Calculated properties

Crystal	Space group	Theory	Incompressibility [GPa]
BaMoSbO6	P-31c	PET-OMat-S (machine-learned potential)	85
triclinic In2 Mg1 S1 Se1 Te2	P1, #1	PBEsol	27